AuBe5-type GdCu5 | r²SCAN | net moment 0.00 μB/formula unit
LiBa4OsO4(BO3)2 (I-42m) | r²SCAN | net moment 0.00 μB/formula unit
Ca2PF (R-3m) | r²SCAN | net moment 0.00 μB/formula unit
Tb2Ni2O7 (Fd-3m) | r²SCAN (remark: 4f moments left out) | net moment 0.00 μB/formula unit
Sb4Te3Se3 (R3m) | optB86b-vdW | net moment 0.00 μB/formula unit
Fe2IrPd2Ni3 (Pmm2) | PBE (remark: another spin order may be lower) | net moment 9.37 μB/formula unit
Cs2GeCl4 (Fmm2) | r²SCAN+rVV10 | net moment 0.00 μB/formula unit
Ag2ZnSiTe4 (I-4) | r²SCAN | net moment 0.00 μB/formula unit
Co2Ni2Cu (P-3m1) | LDA (remark: other calculations of this phase find no net moment) | net moment 4.13 μB/formula unit
Sr2Cu2ZrSe5 (C2/m) | r²SCAN+rVV10 | net moment 0.00 μB/formula unit
Cs2Sn2S3 (I2_13) | r²SCAN | net moment 0.00 μB/formula unit
Co5Ga (Cmmm) | PBEsol+SOC | net moment 6.76 μB/formula unit